[r2SCAN] Sc2CrC2 (C2/m): conventional cell volume (Z = 4) = 271.0 Å³